Ag<sub>2</sub>Mg<sub>2</sub>Sr in I4/mmm by DFT-r2SCAN (remark: metallic, and in good metals electrons carry most of the heat) -> bulk-to-shear modulus ratio 2.86, P-wave velocity V<sub>P</sub> 3.68 km s⁻¹, shear-wave speed c<sub>s</sub> 1.80 km s⁻¹, mean sound speed 2.02 km s⁻¹, T<sub>Debye</sub> 206 K, glass limit of κ<sub>lat</sub> 0.47 W m-1 K-1
Co<sub>2</sub>MnMo in P4/mmm by DFT-r2SCAN (remark: metallic, and in good metals electrons carry most of the heat) -> bulk-to-shear modulus ratio 1.92, P-wave velocity V<sub>P</sub> 6.23 km s⁻¹, shear-wave speed c<sub>s</sub> 3.45 km s⁻¹, mean sound speed 3.85 km s⁻¹, T<sub>Debye</sub> 490 K, glass limit of κ<sub>lat</sub> 1.3 W m-1 K-1
Bi<sub>4</sub>Au<sub>3</sub>Nd<sub>3</sub> in I-43d by r2SCAN+rVV10 -> bulk-to-shear modulus ratio 1.96, P-wave velocity V<sub>P</sub> 3.37 km s⁻¹, shear-wave speed c<sub>s</sub> 1.86 km s⁻¹, mean sound speed 2.07 km s⁻¹, T<sub>Debye</sub> 206 K, glass limit of κ<sub>lat</sub> 0.44 W m-1 K-1
RhMnLaP<sub>2</sub> in I-4m2 by DFT-r2SCAN (remark: metallic, and in good metals electrons carry most of the heat) -> bulk-to-shear modulus ratio 2.50, P-wave velocity V<sub>P</sub> 4.80 km s⁻¹, shear-wave speed c<sub>s</sub> 2.45 km s⁻¹, mean sound speed 2.75 km s⁻¹, T<sub>Debye</sub> 313 K, glass limit of κ<sub>lat</sub> 0.79 W m-1 K-1
AlGaPd<sub>2</sub>Co<sub>2</sub>Mn<sub>2</sub> in P-4m2 by DFT-r2SCAN (remark: metallic, and in good metals electrons carry most of the heat) -> bulk-to-shear modulus ratio 2.07, P-wave velocity V<sub>P</sub> 5.57 km s⁻¹, shear-wave speed c<sub>s</sub> 3.02 km s⁻¹, mean sound speed 3.37 km s⁻¹, T<sub>Debye</sub> 424 K, glass limit of κ<sub>lat</sub> 1.2 W m-1 K-1
CuFe<sub>2</sub>P<sub>3</sub>O<sub>12</sub> in R-3c by r2SCAN+U -> bulk-to-shear modulus ratio 2.97, P-wave velocity V<sub>P</sub> 7.39 km s⁻¹, shear-wave speed c<sub>s</sub> 3.56 km s⁻¹, mean sound speed 4.00 km s⁻¹, T<sub>Debye</sub> 523 K, glass limit of κ<sub>lat</sub> 1.6 W m-1 K-1
TiZrTe in Pnma by DFT-r2SCAN (remark: metallic, and in good metals electrons carry most of the heat) -> bulk-to-shear modulus ratio 2.08, P-wave velocity V<sub>P</sub> 5.30 km s⁻¹, shear-wave speed c<sub>s</sub> 2.87 km s⁻¹, mean sound speed 3.20 km s⁻¹, T<sub>Debye</sub> 349 K, glass limit of κ<sub>lat</sub> 0.83 W m-1 K-1
Co<sub>2</sub>Mg<sub>3</sub>Y<sub>2</sub> in Cmmm by DFT-r2SCAN (remark: metallic, and in good metals electrons carry most of the heat) -> bulk-to-shear modulus ratio 1.78, P-wave velocity V<sub>P</sub> 4.78 km s⁻¹, shear-wave speed c<sub>s</sub> 2.71 km s⁻¹, mean sound speed 3.01 km s⁻¹, T<sub>Debye</sub> 319 K, glass limit of κ<sub>lat</sub> 0.72 W m-1 K-1